Compound, Symmetry, System, Method, Result
Cu3Mo2O9, "P-1, triclinic", at 300 K, r²SCAN, phonon frequency at 90% of cumulative κ_lat (grain size 100 nm) 292 cm-1
SiSe (silicon monoselenide), "Cmc21, orthorhombic", at 300 K, r²SCAN+rVV10, phonon frequency at 50% of cumulative κ_lat (grain size 100 nm) 97 cm-1; phonon frequency at 90% of cumulative κ_lat (grain size 100 nm) 277 cm-1
Sc4Zr3O12 (scandium zirconate), "P-1, triclinic", at 600 K, r²SCAN, phonon frequency at 50% of cumulative κ_lat (grain size 100 nm) 67 cm-1; phonon frequency at 90% of cumulative κ_lat (grain size 100 nm) 294 cm-1
BaSiTeO6, "P-31c, trigonal", at 600 K, r²SCAN, phonon frequency at 50% of cumulative κ_lat (grain size 100 nm) 94 cm-1; phonon frequency at 90% of cumulative κ_lat (grain size 100 nm) 307 cm-1
Mg6NiMnO8, P4/mmm, at 600 K, r²SCAN+U, phonon frequency at 50% of cumulative κ_lat (grain size 100 nm) 153 cm-1; phonon frequency at 90% of cumulative κ_lat (grain size 100 nm) 347 cm-1
TlSmS2, R-3m, at 300 K, r²SCAN+rVV10, phonon frequency at 50% of cumulative κ_lat (grain size 100 nm) 83 cm-1; phonon frequency at 90% of cumulative κ_lat (grain size 100 nm) 187 cm-1
Mn3TiS6, "R3, rhombohedral", at 300 K, r²SCAN, phonon frequency at 50% of cumulative κ_lat (grain size 100 nm) 72 cm-1; phonon frequency at 90% of cumulative κ_lat (grain size 100 nm) 157 cm-1
BiCu3O2(SeO3)2I, "Pmmn, orthorhombic", at 300 K, r²SCAN+rVV10, phonon frequency at 50% of cumulative κ_lat (grain size 100 nm) 44 cm-1; phonon frequency at 90% of cumulative κ_lat (grain size 100 nm) 236 cm-1